formula, space group, case, functional, remark, result
cubic Cd7In6Si4As16, "I-43m, cubic", -, r2SCAN+rVV10, -, magnetization M 0.00 μ_B/atom
cubic CaTiIrIn, "F-43m, cubic", -, PET-OMat-S (machine-learned potential), -, modulus of rigidity (Hill average) 24.91 GPa; E_Hill 69.50 GPa; elastic stiffness constant C11 141.2 GPa; elastic stiffness constant C12 94.53 GPa; elastic stiffness constant C44 26.01 GPa; Voigt-Reuss-Hill Poisson ratio ν_VRH 0.395
Pnma Cr3C2(001)/Pa-3 RuS2(100) junction, -, -, r2SCAN+rVV10, -, shortest distance across the interface 2.14 Å; interfacial dipole 0.33 eV
cubic Hf4IrRh3As4, "P-43m, cubic", -, r²SCAN, -, mean atomic volume 18.5 Å^3/atom
orthorhombic Rh2Zn, "Immm, orthorhombic", -, G₀W₀@r2SCAN, -, G0W0 quasiparticle lifetime of electrons 2 eV above the Fermi level 4.7 fs; inelastic mean free path (IMFP) of 2 eV electrons from G₀W₀ 5.4 nm; inelastic mean free path (IMFP) of 5 eV electrons from G₀W₀ 2.0 nm; quasihole lifetime at 2 eV from one-shot GW 2.4 fs; G0W0 hole inelastic mean free path at 2 eV 0.7 nm
cubic NaIn (100) surface, "Fd-3m, cubic", "top layer NaIn, then NaIn", r²SCAN, -, mean of the two principal surface stresses (tension positive) 1.1 N/m
rhombohedral BaBiO3, R-3, -, r2SCAN + spin-orbit coupling, "The undoped crystal's own electrons and holes change the coefficient by 10 μV/K or more up to 10¹⁸ per cm³ at 300 K, up to 10²⁰ at 600 K and up to 10²⁰ at 900 K, and the second set's often at heavier doping and lower temperature too. Those values, of which some even have their sign reversed, hang on the gap, and on giving electrons and holes the same relaxation time. r2SCAN usually makes a gap too narrow. HSE06 gives these bands a gap of 0.67 eV", intrinsic σ/τ at 300 K 0.027 ×10¹⁸ per Ω m s; intrinsic σ/τ at 600 K 1.1 ×10¹⁸ per Ω m s; intrinsic σ/τ at 900 K 4.3 ×10¹⁸ per Ω m s
grumiplucite (Bi2HgS4), C2/m, -, r2SCAN + spin-orbit coupling, "The undoped crystal's own electrons and holes change the coefficient by 10 μV/K or more up to 10¹⁸ per cm³ at 900 K, and the second set's often at heavier doping and lower temperature too. Those values hang on the gap, and on giving electrons and holes the same relaxation time. r2SCAN usually makes a gap too narrow. HSE06 gives these bands a gap of 1.35 eV", intrinsic thermopower at 600 K with a scattering rate proportional to the density of states -708 μV/K; intrinsic thermopower at 900 K with a scattering rate proportional to the density of states -510 μV/K
monoclinic YCoFeO5, "P21/c, monoclinic", -, r2SCAN+U, -, avg. Bader charge (Y) 2.28 e; avg. Bader charge (Co) 1.69 e; avg. Bader charge (Fe) 1.89 e; avg. Bader charge (O) -1.17 e
monolayer SnSe2 stacked on monolayer PdS2, -, -, r2SCAN+rVV10 with HSE06 band edges, this method failed a lab check: barrier for holes, valence band step from SnSe2 to PdS2 0.268 eV
KZnPO4, Pna21, electrons, HSE06 + spin-orbit coupling, -, thermoelectric power (TEP) at 900 K with doping of 1e+18 per cubic centimetre -546 μV/K; thermoelectric power (TEP) at 900 K with doping of 1e+19 per cubic centimetre -349 μV/K; thermoelectric power (TEP) at 900 K with doping of 1e+20 per cubic centimetre -166 μV/K
tetragonal SrIrGeSi2, "I4mm, tetragonal", -, r²SCAN, -, D(E_F) with spin-orbit interaction 0.37 per eV per atom
tetragonal CaHfZrIr2, "I-4m2, tetragonal", -, r²SCAN, -, calculated E_g 0.00 eV
triclinic C34H32CoN6O6, "P-1, triclinic", -, r2SCAN+rVV10, -, Co-site V_zz -18.0 ×10²¹ V/m²; quadrupole asymmetry parameter for cobalt 0.35; modulus of the cobalt nuclear quadrupole coupling e²Qq/h 183 MHz; frequency of the uppermost Co NQR line 38.8 MHz
cubic Hf4N, "Pm-3m, cubic", "-2.25% [001] uniaxial strain, lateral dimensions fixed", HSE03, without LO-TO splitting, highest-frequency Γ mode without LO–TO splitting 534 cm^-1
hexagonal GdNiZn (10-10) surface, "P-62m, hexagonal", "top layer Gd, then Ni", r²SCAN, -, mean of the two principal surface stresses (tension positive) 0.7 N/m
rhombohedral CdZn6S7, "R3m, rhombohedral", -, MACE-MPA-0 (machine-learned potential), -, min. optical phonon freq. at Γ (imag. as negative) 30.92 cm^-1
P63/mcm Sc5Ge3(0001)/R-3m Ba2NF(0001) Schottky contact, -, -, r2SCAN+rVV10 with HSE06 band edges, this method failed a lab check: a barrier's change between two metals on one substrate, Φ_Bn 0.82 eV; Φ_Bp 1.02 eV
tetragonal TiRh2Cd, "P4/mmm, tetragonal", -, r²SCAN, -, interband ε_2 at 3 eV 22; interband ε_2 at 5 eV 9.8
rhombohedral Fr4ZnAs2, "R-3m, rhombohedral", -, r2SCAN+rVV10, -, mean atomic volume 46.3 Å^3/atom
triclinic TeSe, "P1, triclinic", "Cl replacing Se (Cl_Se), lattice site 1a (0.5 0.23 0.68), growth environment most favourable for its incorporation", r2SCAN+rVV10 with HSE06 band edges, further charges may be stable, formation energy in the +1 charge state with the Fermi level at the valence band maximum 0.40 eV; formation energy in the 0 charge state with the Fermi level at the valence band maximum 1.04 eV
MnGaF3, R3m, -, HSE06, -, ΔH_f -2.34 eV per atom
rhombohedral TiVWCo9, "R3m, rhombohedral", -, r²SCAN, -, Co–Co nearest-neighbor distance 2.43 Å; shortest V–Co distance 2.46 Å; shortest W–Co distance 2.49 Å; shortest Ti–Co distance 2.52 Å
orthorhombic Ba4MgSi2N6, "Fddd, orthorhombic", -, r²SCAN, -, E above hull 0.0 meV per atom; cohesive energy per atom 4.84 eV per atom; ρ 5.18 g/cm^3
tetragonal Zn2RhO4, "P4122, tetragonal", -, r²SCAN, -, shear modulus G 58.8 GPa; Young's modulus 159 GPa; Poisson's ratio 0.35; ρ 6.48 g/cm^3; incompressibility K 177 GPa; elastic anisotropy (universal index) 0.19
Na2LiPuI6, R3, -, HSE06, -, calculated minimum direct band gap 2.82 eV
MgHf4N5, I4/m, neutral N vacancy, r²SCAN, -, change in total cell magnetization due to one vacancy 0.00 μB
tetragonal Ba3Yb2O5Cl2, "I4/mmm, tetragonal", -, HSE06, -, optical dielectric constant 3.53; refractive index n 1.88; Δn 0.013; reflectivity below the band gap 0.093; electronic dipole polarizability 25.8 Å³ per formula unit
hexagonal Zr3CoAl3Si2, "P-62m, hexagonal", -, r²SCAN, "metallic, and in good metals electrons carry most of the heat", Pugh's ratio B/G 1.62; longitudinal elastic wave velocity (v_l) 6.85 km s⁻¹; shear wave velocity 3.99 km s⁻¹; average sound speed v_avg 4.42 km s⁻¹; Debye temp. 518 K; minimum phonon thermal conductivity 1.3 W/(m K)
orthorhombic W2IrB2, "Immm, orthorhombic", -, r²SCAN, -, B-site V_zz -0.48 ×10²¹ V/m²; modulus of the boron nuclear quadrupole coupling e²Qq/h 0.472 MHz; frequency of the uppermost B NQR line 0.240 MHz
hexagonal RbBaAs, "P63/mmc, hexagonal", -, optPBE-vdW, -, min. optical phonon freq. at Γ (imag. as negative) 48.72 cm^-1
hexagonal Pt3Ag3Au, "P63/m, hexagonal", -, r²SCAN, -, Ag-site V_zz 1.99 ×10²¹ V/m²; quadrupole asymmetry parameter for silver 0.93